First-principles data

Sc2BiBa4O6 in I4/mmm / r2SCAN / total magnetic moment: 0.00 μB/formula unit